* zirconium monosulfide [No. 216]: RPA@r²SCAN (remark: doubtful: it includes the strain energy of another functional's geometry) energy relative to the P4/nmm structure 629.1 meV/atom